At the PBEsol level, CoB [Pnma, no. 62] shows a conventional cell volume of 60.14 Å³ and a number of atoms in the cell of 8.